Calculated properties

When Nb2LaKO6 [I-42m, no. 121] is calculated with vdW-DF-C09, the unit cell volume is 257.9 Å³ and the number of atoms in the cell is 20.
We ran r²SCAN+rVV10 on ZrIrSb [F-43m] and found that its unit cell volume is 251.4 Å³ and its number of formula units Z is 4.
We ran PBE+D3(BJ) on AgCaAs [P6_3/mmc, no. 194] and found that its unit-cell volume (6 atoms) is 129.5 Å³ and its volume per atom is 21.59 Å³.
We ran LAK on Rh2InSn [P4/mmm] and found that its conventional cell volume (Z = 1) is 70.33 Å³.
When ordered Mg0.25Hg0.5Zn0.25Te [P-4m2, no. 115] is calculated with r2SCAN meta-GGA, the cell volume V (8 atoms) is 265.7 Å³.
We ran r2SCAN meta-GGA on HfAg2TeO6 [P-31c, no. 163] and found that its unit cell volume is 283.0 Å³ and its number of atoms in the cell is 20.
We ran DFT-LDA on TaMnAl2 [P4/mmm] and found that its cell volume (4 atoms) is 56.11 Å³.
When Zr2HfBa2O8 [C2/m, no. 12] is calculated with OFR2, the volume of the conventional unit cell is 421.3 Å³, the number of formula units Z is 2 and the volume per atom is 16.20 Å³.
We ran r2SCAN meta-GGA on GaIn2Pd8 [Immm, no. 71] and found that its unit cell volume is 356.0 Å³ and its number of formula units Z is 2.
When Cd2Cu2N [P4/mmm, no. 123] is calculated with r2SCAN meta-GGA, the unit cell volume is 78.52 Å³ and the number of atoms in the cell is 5.
We ran r2SCAN meta-GGA on Mo4Ru2NbHf [P4/mmm, no. 123] and found that its unit-cell volume is 126.9 Å³ and its number of formula units Z is 1.
When scheelite ZrGeO4 is calculated with DFT (PBEsol), the unit cell volume is 249.6 Å³, the number of atoms in the cell is 24 and the volume per atom is 10.40 Å³.